First-principles data

rev-vdW-DF2 predicts that LiY2TeBr5 (space group P1) has a ΔEf of -1.67 eV/atom.
PBEsol gives cubic ordered AlSb0.75P0.25 (space group P-43m) a longitudinal wave velocity of the polycrystalline aggregate of 5.136 km s⁻¹, a vt (polycrystal) of 2.862 km s⁻¹ and a θD from the mean sound velocity of 316.8 K.
r2SCAN+rVV10 gives monoclinic FeNb2S4 (space group Cc) a crystal density of 5.13 g cm⁻³, an E_hull (compound itself excluded from the hull) of 40 meV atom⁻¹ and an atomisation energy per atom of 5.52 eV/atom.
r2SCAN+rVV10 gives trigonal bismuth sulfide iodide (space group P3m1) a static dielectric constant κ of 27.3.
PBEsol with the coupling to phonons gives orthorhombic SrLaAu4 (space group Imm2) a Sommerfeld coefficient of 12.81 mJ/(mol K²).
r2SCAN gives Ta3Ru4Ir2B6 (space group P1) a net magnetic moment μ of 0.00 μB per atom.
r2SCAN gives Nb4ZnGaC2 (space group P-6m2) an average volume per atom of 14.5 A^3/atom.
PBEsol predicts that IrO2 (space group P42/mnm) (-2.25% biaxial strain in the (100) plane) has an electron-phonon coupling constant λ of 0.167 and a 300 K electron mean free path of 15.13 nm.
r2SCAN predicts that Ra2TiO4 (space group C2/m) has a crystal density of 7.05 g cm⁻³, an E_hull (compound itself excluded from the hull) of 21 meV atom⁻¹ and an atomisation energy per atom of 5.88 eV/atom.
r2SCAN gives hexagonal LiPt5 (space group P6/mmm) a compression modulus of 179 GPa.
r2SCAN predicts that hexagonal Y3BeB5 (space group P-62m) has a calculated bandgap energy of 0.00 eV.
HSE (33% exact exchange) defect energies in mass action gives a crystal of SnSe grown at anion share 1 and a temperature of 600 °C, with sodium doping of 10^20.35 per cm³ a log10 of the hole concentration in cm⁻³ of 20.34, a log₁₀(compensating charge density/cm⁻³) of 18.38 and a thermodynamic supersaturation of 0.195 eV.